Calculated properties

C<sub>19</sub>H<sub>18</sub>N<sub>2</sub>O [Cc] was studied in r²SCAN+rVV10, where its E<sub>form</sub> equals -0.07 eV per atom.